monoclinic Bi4 Li1 Nb3 O14 [C2/c, No. 15] was studied in GGA-PBEsol, where its mean electron effective mass equals 1.22 m_e.

Within r²SCAN, hexagonal Nb5 P1 Si3 [P6₃/mcm, No. 193] is found to have a bulk modulus of 192 GPa.